First-principles data

Crystal; Space group; Theory; Distance to the next valence band [eV]
Rb7NaSi8; Pa-3; r2SCAN; 0.00
C2H12B2N2; #14; r²SCAN+rVV10; 0.00
Cs2CaHgCl6; #225; r²SCAN+rVV10; 0.00
C10H18F6N4Si; P21/c; r²SCAN+rVV10; 0.00
KMnO4; #62; r2SCAN; 0.00
RbHgGaF6; #149; r2SCAN; 0.00
Rb2PbSnO4; Pmn21; r2SCAN; 0.00
Cs3PrY2Se6; #12; r²SCAN+rVV10; 0.00
YCu2InO4; #164; r2SCAN; 0.00
Ag3SnCl7; Cm; r²SCAN+rVV10; 0.27
Cs2KSn2Br7; #139; r²SCAN+rVV10; 0.33
CaAsO2I; #11; r2SCAN; 0.00
Ra3Mo2O6N2; R-3m; r2SCAN; 0.00
Rb2Tl2PtO6; #12; r2SCAN; 0.02
Ca2MgI6; #162; r²SCAN+rVV10; 0.13
Cs4InSbCl12; #123; r²SCAN+rVV10; 0.10